Simulation summary

Crystal & Space group & Method & net magnetic moment μ [μB per atom] \\
\hline
Ca2MnAs2 & Cmc21 & r²SCAN & 0.00 \\
trigonal K$_2$PtC$_2$ & P-3m1, trigonal & rev-vdW-DF2 & 0.00 \\